Simulation summary

DFT (r2SCAN) gives monoclinic Ga₂NiS₄ (space group C2, #5) a spacing between the uppermost valence band and the next one of like spin of 0.16 eV. DFT (r2SCAN) gives trigonal RuRhCaO₆ (space group P3̄1c, #163) a spacing between the uppermost valence band and the next one of like spin of 0.07 eV. DFT (r2SCAN) gives monoclinic Ag₃O₈C₂ (space group P2₁/c, #14) a spacing between the uppermost valence band and the next one of like spin of 0.00 eV. r2SCAN+U predicts that CaWSbO6 (space group C2/c) has a spacing between the uppermost valence band and the next one of like spin of 0.00 eV. r2SCAN+U+rVV10 gives Ni(UO2)2(AsO4)2·12H2O (space group P-1) a spacing between the uppermost valence band and the next one of like spin of 0.17 eV and a ΔE to VB top of opposite spin of 0.22 eV. r2SCAN+U gives monoclinic Pd₃NiLi₄O₈ (space group C2/m, #12) a spacing between the uppermost valence band and the next one of like spin of 0.07 eV. DFT (r2SCAN) predicts that monoclinic IrCuCa₃O₆ (space group C2/c, #15) has a spacing between the uppermost valence band and the next one of like spin of 0.12 eV.